At the r2SCAN level, EuCo5 in Pnma shows a D_calc of 8.28 g/cc, an E_coh per atom of 4.24 eV/atom and a DOS at E_F of 0.61 per eV per atom.
According to r2SCAN+U, dysprosium nickel platinum oxide (DyNiPtO4) in P-1 has a D_calc of 10.06 g/cc.
At the r2SCAN level, OsAl2 in I4/mmm shows a D_calc of 9.79 g/cc, an energy above the lowest-energy combination of other phases of -87 meV per atom and an E_coh per atom of 5.73 eV/atom.
According to r2SCAN, zirconium titanium nitride (Zr3TiN) in C2/m has a D_calc of 6.04 g/cc, an energy above the lowest-energy combination of other phases of 76 meV per atom, an E_coh per atom of 6.09 eV/atom and a DOS at E_F of 0.72 per eV per atom.
According to r2SCAN+rVV10, CdHCl3 in P21 has a D_calc of 3.22 g/cc, an energy above the lowest-energy combination of other phases of 14 meV per atom and an E_coh per atom of 2.62 eV/atom.
At the r2SCAN level, NpCo2 intermetallic in R3m shows a D_calc of 13.2 g/cc.
At the r2SCAN+rVV10 level, non-crystalline Ta2O5–ZrO2 (85.2 mol% Ta2O5, 14.8 mol% ZrO2) (remark: a learned potential made the glass) shows a material density of 7.439 g/cc, an elastic modulus (E) of 94.770 GPa, a ⟨CN_cation⟩ of 5.747, an average bond distance of 1.971 Å and a formation energy relative to the pure elements of -3.066 eV/atom.
At the r2SCAN level, silicon mononitride in P63/mmc shows a D_calc of 2.91 g/cc and an E_coh per atom of 5.55 eV/atom. When SiN (phase not stated) is measured, the density is 3.17 g/cm³ (silicocyanogen, (Si2N2)x).
According to r2SCAN, SnSi4O9 in C2 has a D_calc of 3.987 g/cc, an average nearest-neighbor distance of 1.675 Å, a lattice parameter a of 7.080 Å, a b of 11.11 Å, a length of lattice vector c of 4.349 Å and a lattice parameter β (conventional cell) of 114.1 °.
According to r2SCAN, sodium selenide in Fdd2 has a D_calc of 2.757 g/cc, an average nearest-neighbor distance of 2.845 Å, a lattice parameter a of 8.585 Å, a b of 15.54 Å, a length of lattice vector c of 4.512 Å and a mean Na-site bond distance (CN = 8) of 3.068 Å. When Na2Se (CaF2 type, Fm-3m) is measured, the density is 2.58 g/cm³.
At the r2SCAN level, W4VRu intermetallic in P4/mmm shows a D_calc of 16.23 g/cc, an average nearest-neighbor distance of 2.690 Å, a lattice parameter a of 3.111 Å, a length of lattice vector c of 9.380 Å and a mean W-site bond distance (CN = 14) of 2.876 Å.
At the r2SCAN level, yttrium tungsten nitride (YWN3) in R-3c (nonmagnetic calculation) shows a D_calc of 8.80 g/cc, an E_coh per atom of 6.41 eV/atom and a DOS at E_F of 0.014 per eV per atom.
According to r2SCAN+rVV10, non-crystalline TiO2-ZrO2 (molar ratio 69:31) (remark: a learned potential made the glass) has a material density of 4.410 g/cc, an elastic modulus (E) of 130 GPa, a ⟨CN_cation⟩ of 6.04, an average bond distance of 2.016 Å and a formation energy relative to the pure elements of -3.41 eV/atom.
At the a learned potential level, amorphous Si39Al32Sc21La8 oxynitride with 11% N shows a mass density ρ_m of 3.246 g/cc, a total atomic number density of 77.815 atoms/nm³ and a ⟨CN_cation⟩ of 4.729.
At the r2SCAN+rVV10 level, cadmium beryllium telluride (CdBeTe2) in Pna21 shows a D_calc of 5.61 g/cc, an energy above the lowest-energy combination of other phases of 17 meV per atom and an E_coh per atom of 3.01 eV/atom.
According to r2SCAN, strontium lutetium selenide (SrLu2Se4) in Pnma has a D_calc of 6.70 g/cc, an energy above the lowest-energy combination of other phases of -27 meV per atom and an E_coh per atom of 5.14 eV/atom. Measurements on SrLu2Se4 (Pnma) find a density of 6.74 g/cm³ (CaFe2O4 type, X-ray density).
According to r2SCAN+rVV10, barium tin telluride (Ba2SnTe3) in Pnma has a D_calc of 5.53 g/cc, an energy above the lowest-energy combination of other phases of 125 meV per atom and an E_coh per atom of 3.95 eV/atom.
According to PBEsol, Ti2FeZn3 intermetallic in R-3m (remark: doubtful) has a D_calc of 6.956 g/cc, an average nearest-neighbor distance of 2.576 Å, a lattice parameter a of 4.868 Å, a length of lattice vector c of 12.13 Å and a mean Ti-site bond distance (CN = 16) of 2.903 Å.
According to r2SCAN+rVV10, non-crystalline Al2O3–SiO2 (33.3 mol% Al2O3, 66.7 mol% SiO2) (remark: a learned potential made the glass) has a material density of 2.56 g/cc.
According to r2SCAN, La4AgCu3O4Se4 in P-42m has a D_calc of 6.87 g/cc, an energy above the lowest-energy combination of other phases of 14 meV per atom and an E_coh per atom of 5.44 eV/atom.
At the r2SCAN+U level, Sr2La3CuFe4O15 in R-3m shows a D_calc of 6.38 g/cc.
According to r2SCAN+rVV10, non-crystalline Ge50Se25Te25 (remark: a learned potential made the glass) has a material density of 5.19 g/cc.
At the r2SCAN level, lanthanum iridium oxide (La2IrO6) in P21/c shows a D_calc of 7.12 g/cc, an energy above the lowest-energy combination of other phases of -31 meV per atom and an E_coh per atom of 6.03 eV/atom.
According to r2SCAN, V3Ag4 in Fmmm (remark: doubtful: the cells may differ in a second way, such as a distortion that only some of them made, so their differences needn't come from the stated change) has a D_calc of 8.861 g/cc, an average nearest-neighbor distance of 2.611 Å and an average distance between V and its 14 nearest neighbours of 2.854 Å.